Calculations on Ba3MgGeN4 (Pnna) (at 300 K) with r2SCAN yield a phononic part of the thermal conductivity of 2.2 W/m·K, an isotopically pure lattice thermal conductivity of 2.3 W/m·K, a polycrystalline lattice thermal conductivity (100 nm grain size) of 1.7 W/m·K, a lattice contribution to the thermal diffusivity of 1.2 mm²/s, a heat capacity at constant volume (C$_v$) of 1.87 MJ/(m³ K) and a heat-capacity-weighted phonon–phonon linewidth in per cent of frequency of 2.3.
Calculations on Ag$_2$Au$_3$In (Cmmm) with r2SCAN yield a bulk modulus B of 116 GPa.
Calculations on Ba7Nb(BO3)6 (R-3) with r2SCAN yield an EFG tensor eigenvalue V$_{zz}$ for Nb of -12.0 ×10²¹ V/m², a η$_Q$(Nb) of 0.00, a Nb NQCC (absolute value) of 93.0 MHz, a highest zero-field quadrupole resonance frequency of the Nb nuclei of 15.5 MHz, an EFG tensor eigenvalue V$_{zz}$ for B of 2.58 ×10²¹ V/m² and a η$_Q$(B) of 0.38.
With r2SCAN, we obtain for a (1 1 2)-oriented La$_2$Pd$_4$GaGe$_3$ surface (P$\bar{4}$m2) a surface energy of 1.07 J/m².
With r2SCAN with HSE06 band edges, we obtain for Mg on Al's site in Ca3AlP3 (Pnma) (in the growth that favours it most) (remark: further charges may be stable) a formation energy (E$_F$ = E$_g$/2) of 0.19 eV.
With r2SCAN with HSE06 band edges, we obtain for a vacant Ag site (Va$_\text{Ag}$) in Ag$_2$MgSnS$_4$ (P$\bar{4}$2m) (in the growth limit that most favours this defect) (remark: further charges may be stable) a formation energy (E$_F$ = E$_g$/2) of 0.70 eV.
With r2SCAN, we obtain for YCoIrGe$_2$ (I$\bar{4}$m2) an Y 4d partial density of states at the Fermi level per eV per Y atom of 0.58, a Co 3d partial density of states at the Fermi level per eV per Co atom of 0.71, an Ir 5d partial density of states at the Fermi level per eV per Ir atom of 0.42, a Ge 4s partial density of states at the Fermi level per eV per Ge atom of 0.022 and a Ge 4p partial density of states at the Fermi level per eV per Ge atom of 0.21.
Calculations on Ca2PaScP4 (P2/m) with r2SCAN yield an electron m* at 3° relative to [101] of 0.28 m_e, an electron effective mass along b of 0.33 m_e and an electron m* at 4° relative to [10$\bar{1}$] of 1.6 m_e.
Calculations on C$_5$H$_3$CuIN$_3$S (P2$_1$/c) with r2SCAN+rVV10 yield a pressure coefficient of the band gap dE_g/dP of -32.0 meV/GPa, a calculated dE_g/d ln V of 0.34 eV, a calculated logarithmic volume derivative of the minimum direct bandgap of 0.15 eV and a bulk modulus of 10.5 GPa.
Calculations on GdBe$_2$B$_4$O$_8$(BO$_3$) (Pna2$_1$) with r2SCAN yield a mean Gd spin magnetic moment including the spin polarization it induces of 7 Bohr magnetons.
With MACE-MPA-0+D3(BJ) (machine-learned potential), we obtain for β-oxalic acid (C$_2$H$_2$O$_4$) (under 2 GPa pressure) (remark: doubtful: it relaxed to a cell whose proportions differ from the given one's by over 8%) a lowest optical phonon frequency at Γ (imaginary shown as negative) of 31.06 cm^-1.
Calculations on Sr$_2$GaRuO$_6$ (I4/m) with r2SCAN yield an enthalpy of formation of -2.29 eV/atom.